DFT results

According to r2SCAN shifted to the HSE06 gap, CuTlCl2F (space group I4/mcm, tetragonal) has a n_⊥c (λ = 589 nm) of 2.26 and a c-axis refractive index at 589 nm of 2.40.
At the PBEsol level, Zr2TiAg3Zn3In3 (space group Cmm2) shows a formation energy of -0.19 eV/atom.
According to r2SCAN, LiGeAs (space group R3m, rhombohedral) has a unit cell dimension a of 3.744 Å, a length of lattice vector c of 15.13 Å, a volumetric mass density of 4.191 g/cm3, an average distance from each atom to its closest neighbor of 2.608 Å and an As–neighbour distance averaged over the 6 closest atoms of 2.660 Å.
According to r2SCAN, Ag7ScAs (space group P4/nmm, tetragonal) has a volumetric mass density of 9.04 g/cm3, an energy relative to the most stable decomposition products of 86 meV per atom, an atomization energy per atom of 3.27 eV/atom and a density of states at the Fermi level of 0.28 per eV per atom.
According to r2SCAN+rVV10, the P63/mmc Zn(0001)/P41212 SiO2(101) interface has a shortest distance across the interface of 2.01 Å and an interface dipole of -2.71 eV.
At the r2SCAN level, Ba2EuNpO6 (space group P21/c) shows a calculated E_gap of 0.00 eV.
At the r2SCAN+rVV10 and r2SCAN level, defect chalcopyrite mercury gallium telluride (space group I-4, tetragonal) (remark: signs depend on the cell's orientation) shows a piezoelectric matrix element e14 (stress-charge form) of 0.16 C/m2, a piezoelectric matrix element e15 (stress-charge form) of -0.03 C/m2, a piezoelectric matrix element e31 (stress-charge form) of 0.02 C/m2 and a piezoelectric matrix element e36 (stress-charge form) of 0.15 C/m2.
According to r2SCAN+U, TiTa3(PO4)6 (space group P1) has a V_zz at the Ti nucleus of 8.52 ×10²¹ V/m², an EFG asymmetry parameter η at the Ti site of 0.16, an absolute value of the nuclear quadrupole coupling constant of titanium of 50.9 MHz and a highest ν_NQR(Ti) of 10.9 MHz.
At the r2SCAN level, Ta2TiC3 (space group Immm, orthorhombic) shows a one-dimensional rms displacement of Ti atoms at 298 K of 0.055 Å, a one-dimensional rms displacement of Ta atoms at 298 K of 0.049 Å and a one-dimensional rms displacement of C atoms at 298 K of 0.056 Å.
According to r2SCAN, scandium arsenate (ScAsO4) (space group Cmmm, orthorhombic) has a formation energy of -2.33 eV/atom.
At the r2SCAN+rVV10 shifted to the HSE06 gap level, Cs2ZnHfS4 (space group Fddd) shows a long-wavelength limit of the optical refractive index n_∞ of 2.00, a high-frequency dielectric constant of 4.02, an optical constant n at 589 nm of 2.07, an optical anisotropy Δn in the long-wavelength limit of 0.103, a birefringence (λ = 589 nm) of 0.117 and a V-number of 20.
According to Hartree-Fock, InAl2GaAsBi3 (space group Pm, monoclinic) has a cell volume per atom of 31.6 Å3/atom.
According to r2SCAN, NpAl2Sr3O9 (space group P-3m1, trigonal) has a m_e* in the ab plane of 20 m0 and an electron effective mass m_e* along the c direction of 50 m0.
At the r2SCAN level, Zn2RuLa (space group P21/m, monoclinic) shows a 400–700 nm absorption cross section per volume of a sphere in water in the small-particle limit of 17 μm²/μm³ and a 700–1350 nm absorption cross section per volume of a sphere in water in the small-particle limit of 5.2 μm²/μm³.
At the r2SCAN level, LiBiSeS (space group R3m) shows a ΔE_hull of 10 meV per atom, an atomization energy per atom of 3.17 eV/atom, a volumetric mass density of 5.92 g/cm3 and an E_form (SOC) of -0.749 eV/atom.
According to r2SCAN, GaHfMg (space group P63/mmc, hexagonal) has a 400–700 nm absorption cross section per volume of a sphere in water in the small-particle limit of 12 μm²/μm³ and a 700–1350 nm absorption cross section per volume of a sphere in water in the small-particle limit of 4.6 μm²/μm³.